According to r²SCAN, Na3Sc2InO6 [C2/m] has a mean electron effective mass of 0.50 m_e.

According to r²SCAN+rVV10, a neutral vacant Sb site in tetragonal LaCuSb2 [P4/nmm, #129] (2b site (0.75, 0.25, 0.5), under Sb-rich conditions) has a unrelaxed formation energy of 1.43 eV and a change of net moment of 0.0 μB.

At the r²SCAN+rVV10 level, a random alloy of Bi1.722Au0.278Se3 [R-3m] shows a mixing energy of 38.1 meV/atom, an interaction parameter of 0.796 eV per shared site, a density of 7.57 g/cm³ and a volume above Vegard's law of 3.0 %.

At the r²SCAN shifted to the HSE06 gap level, tetragonal K2SrCeF8 [I-4m2, #119] shows a refractive index at 589 nm (across c) of 1.54 and a refractive index at 589 nm (along c) of 1.55.

At the r²SCAN with spin–orbit coupling level, hole carriers in tetragonal cesium tetrachloroplatinate [P4/mmm, #123] (remark: The holes are so heavy that they may hop rather than move in bands, which the calculation assumes) shows a highest power factor over relaxation time (300 K) of 3.0 ×10¹⁰ W/(m K² s), a highest power factor over relaxation time (600 K) of 3.6 ×10¹⁰ W/(m K² s) and a highest power factor over relaxation time (900 K) of 3.7 ×10¹⁰ W/(m K² s).

At the r²SCAN level, monoclinic CsBeBrCl2 [Cc, #9] shows a density of 3.097 g/cm³, a mean distance to the nearest neighbour of 2.346 Å, a lattice constant a of 7.424 Å, a lattice constant b of 14.16 Å, a lattice constant c of 5.973 Å and a β of the conventional cell of 90.12 °.

At the r²SCAN level, Ca5Si2N6 [C2/c] shows a calculated least direct gap of 2.86 eV.

According to r²SCAN+rVV10, a film of cubic AlAs(110) on trirutile Bi2MgO6(110) has a work of separation of 5.26 J/m², a shortest distance across of 1.70 Å and an interface dipole of -1.59 eV.